According to r2SCAN, Ba5Au2Sn in I4/mcm has a shear modulus of 8.1 GPa, a Young's modulus of 21.9 GPa, a Poisson ratio of 0.35, a density of 6.29 g/cm³, a hydrostatic bulk modulus of 23.7 GPa and a universal anisotropy index of 0.09.